Calculated properties

compound	space group	case	experiment	functional	remark	result
Rh$_{7}$Ga	Fm$\bar{3}$m, #225	neutral missing Ga atom ($\mathrm{V_{Ga}}$), supercell size: 32 atoms, chemical potential limit: Ga-rich	-	SevenNet-0 (machine-learned potential)	-	formation energy 2.67 eV
Lu$_{2}$Ge$_{2}$O$_{7}$	C2/m, #12	-	-	HSE06 hybrid DFT	-	formation energy -2.69 eV atom⁻¹
4H-SiC	-	defect pair of Al on the Si site and a Si-on-C antisite defect ($\mathrm{Al_{Si}}$–$\mathrm{Si_{C}}$)	-	HSE06 hybrid DFT	-	(+1/0) defect level above the top of the valence band 0.72 eV; (+1/0) defect level below the bottom of the conduction band 2.42 eV; (0/-1) defect level above the top of the valence band 1.45 eV; (0/-1) defect level below the bottom of the conduction band 1.69 eV
Co$_{2}$NiCu	P4mm, #99	-	-	r2SCAN meta-GGA	-	imaginary part of the dielectric constant due to interband transitions at 3 eV 13; imaginary part of the dielectric constant due to interband transitions at 5 eV 4.6
Tl$_{3}$Mn$_{2}$PaS$_{6}$	C2/m, #12	-	-	r2SCAN meta-GGA	-	E(VB) − E(VB−1) in the spin channel of the valence-band maximum 0.00 eV
Ca5In2Sb6	Pbam	temperature: 600, carriers: electrons, doping: 19	-	r2SCAN meta-GGA	-	AMSET n-type PF_best/PF_worst at 600 K and the optimal doping for the best axis 6.0; maximum n-type thermoelectric figure of merit at 600 K for an assumed κ$_{L}$ 0.47; CBM deformation potential E$_{def}$ 2.0 eV; ε$_{inf}$ specified in the AMSET settings 12.9
orthorhombic MgGeN$_{2}$	Pna2$_{1}$, #33	Mn on the Ge site ($\mathrm{Mn_{Ge}}$), sublattice concentration 1/8	-	GGA-PBEsol	-	ΔE$_{sub}$ 1.48 eV
AgAlTe2	I-42d	interstitial Ag, in the growth that favours it most	-	r2SCAN+rVV10 with HSE06 band edges	-	formation energy E$_{f}$ of the defect with charge +1 for a Fermi level at the top of the valence band 0.13 eV; formation energy E$_{f}$ of the defect with charge -1 for a Fermi level at the top of the valence band 3.71 eV; formation energy E$_{f}$ of the defect with charge -2 for a Fermi level at the top of the valence band 6.55 eV
CsNaV2Si4O12	C2/m	-	-	r2SCAN+U	-	bulk modulus B$_{0}$ 71 GPa
YAg(111) surface	Pm$\bar{3}$m, #221	Y-terminated, with Ag beneath	-	r2SCAN meta-GGA	-	vacuum work function 2.60 eV
MnIrSi	Pnma, #62	-	-	r2SCAN meta-GGA	-	ρ$_{calc}$ 10.71 g/cm^3; energy relative to the most stable decomposition products -124 meV atom⁻¹; cohesive energy 5.71 eV atom⁻¹; N(E$_{F}$) 0.05 per eV per atom
Sc$_{4}$ZnSnO	Cmcm, #63	-	-	r2SCAN meta-GGA	-	(ρλ)_max (worst transport axis) 66.7 ×10⁻¹⁶ Ω m²
titanite-type CaSi2O5	C2/c	-	-	r2SCAN meta-GGA	-	C$_{44}$ 28.6 GPa; C$_{55}$ 114 GPa; C$_{66}$ 97.1 GPa; C$_{15}$ 51.7 GPa; C$_{25}$ 10.4 GPa; C$_{35}$ -7.6 GPa
Mg$_{2}$ScN$_{2}$H	R3m, #160	-	-	AFQMC on cohesion (against r2SCAN)	-	auxiliary-field quantum Monte Carlo correction to the cohesive energy -0.07 eV atom⁻¹
As$_{2}$SeS$_{2}$(101) surface	P2$_{1}$/c, #14	terminated by half a layer of As$_{2}$S$_{2}$, with AsSeS beneath, from the bulk band edges	-	r2SCAN+rVV10	-	surface ionization potential 5.59 eV
crystalline RhW gate on HfO$_{2}$, with 7 O/nm² at the interface	-	-	-	r2SCAN with HSE06 band edges	a learned potential made the glass; doubtful	barrier height Φ$_{Bp}$ 2.635 eV
Sr$_{2}$CuF$_{8}$	P$\bar{1}$, #2	-	-	HSE06 hybrid DFT	-	computed energy band gap 2.92 eV
δ-Ni$_{2}$Si	-	-	Young's modulus = 160.88 GPa	revTPSS	-	shear modulus (isotropic average) 76.6 GPa; isotropic Young's modulus 207 GPa; Poisson's ratio of a randomly oriented polycrystal 0.351; elastic constant C$_{11}$ 302 GPa; elastic constant C$_{12}$ 165 GPa; elastic constant C$_{13}$ 164 GPa
Na2CaHfSe4	P2/m	-	-	r2SCAN meta-GGA	-	electron effective mass along b 0.24 m₀; conduction-band effective mass along the [101] axis 1.2 m₀; conduction-band effective mass along the [10$\bar{1}$] axis 13 m₀
In$_{3}$GaP$_{3}$Sb	Cm, #8	+3% uniaxial deformation along [010]	-	r2SCAN0	-	computed energy band gap 1.19 eV
G-phase Nb$_{6}$Co$_{16}$Ge$_{7}$	-	-	-	r2SCAN meta-GGA	metallic, and in good metals electrons carry most of the heat	B/G 1.89; v$_{l}$ 6.25 km s⁻¹; transverse speed of sound 3.48 km s⁻¹; average sound velocity 3.88 km s⁻¹; T$_{D}$ 495 K; κ$_{L}$,min 1.4 W/m·K
Sr$_{2}$SnSe$_{3}$	Immm, #71	-	-	HSE06 + SOC	-	undoped electrical conductivity over relaxation time along the a axis at 900 K 4.5e-05 ×10¹⁸ per Ω m s; undoped electrical conductivity over relaxation time along the b axis at 900 K 0.0016 ×10¹⁸ per Ω m s; σ$_{c}$/τ (undoped, 900 K) 1.4e-05 ×10¹⁸ per Ω m s
Fe$_{4}$Ni$_{15}$Ir	P4/mmm, #123	-	-	r2SCAN + SOC	-	magnetic anisotropy constant K -2.23 MJ/m³; MCA energy -0.16 meV per magnetic atom; spin magnetization 1.29 T
monoclinic lithium terbium tetraphosphate	C2/c, no. 15	-	-	r2SCAN meta-GGA	-	formation energy -2.67 eV atom⁻¹
La6SbAs2Te3	C2/m	-	-	r2SCAN+rVV10	-	elastic shear modulus 34.6 GPa; Young's modulus of elasticity 87.7 GPa; Poisson coefficient 0.27; ρ$_{calc}$ 6.34 g/cm^3; bulk modulus 62.8 GPa; Ranganathan–Ostoja-Starzewski anisotropy index 1.9
Ag$_{3}$As$_{11}$	Cm, #8	-	-	PET-OMat-S (machine-learned potential)	without LO-TO splitting	highest phonon wavenumber at q = 0 (without LO–TO splitting) 256 cm^-1
CuCoSnS4	Imma	-	-	r2SCAN + SOC	The undoped crystal's own electrons and holes change the coefficient by 10 μV/K or more up to 10¹⁹ per cm³ at 600 K and up to 10²⁰ at 900 K, and the second set's often at heavier doping and lower temperature too. Those values, of which some even have their sign reversed, hang on the gap, and on giving electrons and holes the same relaxation time. r2SCAN usually makes a gap too narrow	undoped Seebeck coefficient at 300 K in the density-of-states scattering model -675 uV/K; undoped Seebeck coefficient at 600 K in the density-of-states scattering model -385 uV/K; undoped Seebeck coefficient at 900 K in the density-of-states scattering model -282 uV/K
Ga$_{3}$AlP$_{4}$	I$\bar{4}$2m, #121	Ni on the Al site ($\mathrm{Ni_{Al}}$)	-	the study of a defect (r2SCAN, against HSE06's band edges)	-	defect formation energy for a midgap Fermi level, minimized over the allowed atomic chemical potentials 1.44 eV
CoAuS$_{2}$	R$\bar{3}$m, #166	-	-	r2SCAN meta-GGA	-	effective mass of electrons in the (001) plane 0.67 m₀; electron effective mass m$_{e}$* along the c direction 0.38 m₀
MnTe2O5	P42/nbc	-	-	HSE06 hybrid DFT	-	computed energy band gap 3.19 eV
Cs$_{2}$NiIrO$_{6}$	P$\bar{3}$m1, #164	-	-	r2SCAN+U	-	effective mass of electrons 16.00 m₀
ZnAu$_{2}$F$_{8}$	P2$_{1}$/c, #14	hole transport	-	r2SCAN + SOC	The holes are so heavy that they may hop rather than move in bands, which the calculation assumes	thermopower at 900 K for a doping level of 1e+18 cm⁻³ 874 uV/K; thermopower at 900 K for a doping level of 1e+19 cm⁻³ 675 uV/K; thermopower at 900 K for a doping level of 1e+20 cm⁻³ 477 uV/K; thermopower at 900 K for a doping level of 1e+21 cm⁻³ 277 uV/K